Simulation summary

formula	symmetry	case	functional	remark	result
FeGeO₂	P4/nmm, #129	-	PBEsol+DMFT	not the ground state	largest local d moment surviving at long times in the paramagnet 3.816 μB; max. instantaneous d moment 3.845 μB
SrNb₂O₆(011) [P2₁/c]/ZrS₂(0001) [P-3m1] stack	-	-	r2SCAN+rVV10 with HSE06 band edges	-	band offset VBM(film) − VBM(substrate) 0.149 eV; band offset CBM(film) − CBM(substrate) 2.99 eV
Bi23RuO37	P1	-	r2SCAN	-	shear modulus 30 GPa; E 73 GPa
LuRbO₂	P6₃/mmc, #194	Cuᵢ⁰, 32-atom cell, from the pure elements	MACE-MPA-0 (machine-learned potential)	doubtful	ΔE_f 3.25 eV